First-principles data

compound, symmetry, theory, remark, result
Cu2HgSnTe2Se2, C2, r²SCAN + spin-orbit coupling, "The undoped crystal's own electrons and holes change the coefficient by 10 μV/K or more up to 10¹⁹ per cm³ at 300 K, up to 10²⁰ at 600 K and up to 10²⁰ at 900 K, and the second set's often at heavier doping and lower temperature too. Those values, of which some even have their sign reversed, hang on the overlap, and on giving electrons and holes the same relaxation time. r2SCAN can close a real gap. HSE06 gives these bands a gap of 0.27 eV", σ/τ at zero doping and T = 300 K 1.8 ×10¹⁸ per Ω m s; σ/τ at zero doping and T = 600 K 4.4 ×10¹⁸ per Ω m s; σ/τ at zero doping and T = 900 K 7.8 ×10¹⁸ per Ω m s
trigonal PdPtAl3, #156, r2SCAN, "metallic, and in good metals electrons carry most of the heat", Pugh's ductility index (B/G) 1.93; P-wave velocity V_P 5.72 km s⁻¹; shear sound velocity 3.17 km s⁻¹; average sound speed v_avg 3.53 km s⁻¹; T_Debye 418 K; theoretical minimum κ_L 1.1 W/mK